Computed values

r2SCAN + spin-orbit coupling gives MnAg$_{2}$Au$_{9}$ (P4/mmm, No. 123) a magnetic anisotropy energy density of 0.18 MJ/m³ and a MAE of 0.23 meV per magnetic atom.

r2SCAN + spin-orbit coupling predicts that Mn$_{2}$GaCr$_{3}$Se$_{8}$ (R-3m, No. 166) has a magnetic anisotropy energy density of -0.16 MJ/m³ and a MAE of -0.060 meV per magnetic atom.

r2SCAN + spin-orbit coupling predicts that Fe$_{3}$RhPd$_{4}$ (Pmma, No. 51) has a magnetic anisotropy energy density of 0.39 MJ/m³, a MAE of 0.090 meV per magnetic atom, an anisotropy field B$_{a}$ of 0.79 T, a hardness parameter κ of 0.57, a theoretical limit of the magnetic energy product (BH)_max of 304 kJ/m³ and a μ₀M_spin of 1.24 T.

r2SCAN + spin-orbit coupling gives FeRhPt (Cmcm, No. 63) a magnetic anisotropy energy density of 1.89 MJ/m³, a MAE of 0.50 meV per magnetic atom, an anisotropy field B$_{a}$ of 4.0 T, a hardness parameter κ of 1.31, a theoretical limit of the magnetic energy product (BH)_max of 276 kJ/m³ and a μ₀M_spin of 1.18 T.

r2SCAN + spin-orbit coupling predicts that ScVSn (P4/nmm, No. 129) has a magnetic anisotropy energy density of 0.67 MJ/m³ and a MAE of 0.26 meV per magnetic atom.

r2SCAN + spin-orbit coupling gives Rb$_{2}$TcI$_{6}$ (Fm-3m, No. 225) a magnetic anisotropy energy density of -0.11 MJ/m³ and a MAE of -0.25 meV per magnetic atom.

r2SCAN + spin-orbit coupling gives Zr$_{2}$Co$_{3}$Ni$_{4}$ (Fmmm, No. 69) a magnetic anisotropy energy density of 0.85 MJ/m³, a MAE of 0.20 meV per magnetic atom, an anisotropy field B$_{a}$ of 4.8 T, a hardness parameter κ of 2.34, a theoretical limit of the magnetic energy product (BH)_max of 39 kJ/m³ and a μ₀M_spin of 0.44 T.

r2SCAN + spin-orbit coupling predicts that RuRh$_{4}$Pt$_{7}$ (P-3m1, No. 164) has a magnetic anisotropy energy density of 0.90 MJ/m³ and a MAE of 0.25 meV per magnetic atom.